First-principles data

Crystal	Space group	System	Method	Remark	a-axis lattice thermal conductivity of a single 100 nm grain [W/m-K]	Lattice thermal conductivity along the b axis within a single 100 nm grain [W/m-K]	Phonon thermal conductivity in the c direction inside one 100 nm grain [W/m-K]
SrCa3Se4	P4/mmm	at 600 K	r²SCAN+rVV10	-	3.9	3.9	2.6
CsTe2O6	R-3m	for T = 600 K	DFT-r2SCAN	-	1.4	1.4	1.3
CaFe2O4	Pnma	at 600 K	r²SCAN+U	-	2.7	4.7	2.7
SrFeP2O7	P21/c	at 600 K	r²SCAN+U	-	1.4	1.4	1.1
NiV2O6	C2/m	for T = 600 K	r²SCAN+U	-	2.6	3.8	2.4
BaY2Se4	Pnma	for T = 300 K	r²SCAN+rVV10	-	1.4	3.1	1.4
MgBeS2	I-42d	at 600 K	DFT-r2SCAN	-	7.4	7.4	6.3
MgV2O6	C2/c	at 300 K	DFT-r2SCAN	-	2.6	2.3	4.5
Ba2Fe3O8	P-1	at 300 K	r²SCAN+U	-	2.7	2.8	1.9
gillardite (Cu3Ni(OH)6Cl2)	-	for T = 300 K	r²SCAN+U	-	4.3	4.3	5.9
NiPtGeO6	P-31c	at 600 K	r²SCAN+U	metallic, and in good metals electrons carry most of the heat; the lattice part leaves out scattering by electrons, so may be too high	4.8	4.8	2.8
FeGa	R-3m	for T = 300 K	DFT-r2SCAN	metallic, and in good metals electrons carry most of the heat; the lattice part leaves out scattering by electrons, so may be too high	1.8	1.8	2.3
CuCoCrO4	P4122	at 600 K	r²SCAN+U	-	2.8	2.8	2.5
Ga4Al2O9	P-3c1	for T = 600 K	DFT-r2SCAN	-	4.3	4.3	4.7
ordered W0.25Mo0.75Te0.5S1.5	P-6m2	for T = 300 K	r²SCAN+rVV10	metallic, and in good metals electrons carry most of the heat; the lattice part leaves out scattering by electrons, so may be too high	30	30	0.29